{"compound": "tetragonal indium(III) sulfide", "system": "Ge_{S}", "method": "the study of a defect (r2SCAN, against HSE06's band edges)", "defect formation energy at mid-gap on the lowest-energy site under the most favorable growth conditions [eV]": -0.15}